Calculated properties

Calculations on La4FeGa3O12 (space group P-1) with r²SCAN+U and HSE06 yield a centre of the most intense infrared absorption band of 265 1/cm, an IR intensity of the most intense mode of 2916 km/mol, a sum of IR intensities of 18840 km/mol and a maximum polar-mode LO frequency ω_LO of 684 1/cm.
With r²SCAN+U and HSE06, we obtain for Ca2MnTaO6 (space group P21/m) a centre of the most intense infrared absorption band of 579 1/cm, an IR intensity of the most intense mode of 1123 km/mol, a sum of IR intensities of 11753 km/mol and a maximum polar-mode LO frequency ω_LO of 781 1/cm.
With r2SCAN, we obtain for pyrite-type RuSe2 a centre of the most intense infrared absorption band of 276 1/cm, an IR intensity of the most intense mode of 769 km/mol, a sum of IR intensities of 929 km/mol and a maximum polar-mode LO frequency ω_LO of 304 1/cm.
Calculations on SrP3 (space group C2/m) with r2SCAN yield a centre of the most intense infrared absorption band of 431 1/cm, an IR intensity of the most intense mode of 167 km/mol, a sum of IR intensities of 698 km/mol and a maximum polar-mode LO frequency ω_LO of 442 1/cm.
With r²SCAN+U and HSE06, we obtain for Al2VO(BO3)2 (space group R32) a centre of the most intense infrared absorption band of 1285 1/cm, an IR intensity of the most intense mode of 4520 km/mol, a sum of IR intensities of 9008 km/mol and a maximum polar-mode LO frequency ω_LO of 1415 1/cm.
With r²SCAN+rVV10 and r²SCAN, we obtain for Li2SnSe3 (space group Cc) a centre of the most intense infrared absorption band of 357 1/cm, an IR intensity of the most intense mode of 167 km/mol, a sum of IR intensities of 1474 km/mol and a maximum polar-mode LO frequency ω_LO of 398 1/cm.
With r2SCAN, we obtain for BaMg2FeH8 (space group P-3m1) a centre of the most intense infrared absorption band of 707 1/cm, an IR intensity of the most intense mode of 3764 km/mol, a sum of IR intensities of 11326 km/mol and a maximum polar-mode LO frequency ω_LO of 1837 1/cm.
With r2SCAN, we obtain for MgTi2O5 (space group P21) a centre of the most intense infrared absorption band of 464 1/cm, an IR intensity of the most intense mode of 708 km/mol, a sum of IR intensities of 11467 km/mol and a maximum polar-mode LO frequency ω_LO of 897 1/cm.